Simulation summary

Q: What does r2SCAN give for monoclinic N3 Sr1 Ti1 Y1 [#15]?
A: The cell volume (48 atoms) is 737.3 Å³.

Q: What does MACE-MPA-0 (machine-learned potential) give for orthorhombic Cd3 S2 Se1 [#71]?
A: The cell volume (12 atoms) is 261.6 Å³.

Task: estimate the PET-OMat-S (machine-learned potential) result for orthorhombic Ni2 Pd1 Si8 Ti1 [#65].
Answer: volume of the conventional unit cell 356.4 Å³ and number of formula units Z 2

Task: estimate the r²SCAN+D3(BJ) result for rhombohedral Hf2 Pt1 Se6 [#148].
Answer: volume of the conventional unit cell (hexagonal axes) 654.8 Å³ and number of atoms in the cell 27

Q: What does r2SCAN give for triclinic S1 Sc2 Se3 Zn1 [#1]?
A: The volume of the unit cell (Z = 1) is 191.1 Å³.

Task: estimate the PBEsol result for tetragonal Co3 Fe2 Ir1 Ti6 [#107].
Answer: unit cell volume 312.0 Å³ and number of formula units Z 2

Task: estimate the r2SCAN result for tetragonal As2 La2 O2 Ti1 Zn1 [#115].
Answer: conventional cell volume 154.1 Å³, number of atoms in the cell 8 and volume per atom 19.26 Å³

Q: What does PBE give for ScFeNiSi3 [I4/mmm]?
A: The cell volume V is 346.3 Å³, the number of formula units Z is 4 and the volume per atom is 14.43 Å³.

Q: What does rev-vdW-DF2 give for orthorhombic Mo1 Ta5 [#65]?
A: The volume of the conventional unit cell is 210.0 Å³ and the number of atoms in the cell is 12.

Task: estimate the PET-OMat-S (machine-learned potential) result for tetragonal ordered Na₀.₅Li₀.₅H [#123].
Answer: volume of the conventional unit cell 45.23 Å³ and number of atoms in the cell 4

Q: What does revPBE give for bcc Fe [Im-3m]?
A: The cell volume V (2 atoms) is 23.25 Å³ and the volume per atom is 11.62 Å³.

Q: What does r2SCAN give for orthorhombic Fe7 Ta2 [#69]?
A: The cell volume V (36 atoms) is 464.0 Å³.

Q: What does PET-OMat-S (machine-learned potential) give for orthorhombic Al2 In3 P3 Sb2 [#44]?
A: The cell volume is 552.8 Å³ and the number of formula units Z is 2.

Task: estimate the r2SCAN result for tetragonal Mn1 N5 Ti4 [#87].
Answer: volume of the unit cell 190.6 Å³ and number of formula units Z 2

Q: What does Stillinger-Weber (force field) give for cubic ordered ZnSe₀.₂₅S₀.₇₅ [#215]?
A: The conventional cell volume (8 atoms) is 166.5 Å³.

Q: What does PET-OMat-S (machine-learned potential) give for monoclinic Mn1 O8 Sn1 Ta2 [#12]?
A: The conventional cell volume is 362.3 Å³, the number of formula units Z is 2 and the volume per atom is 15.10 Å³.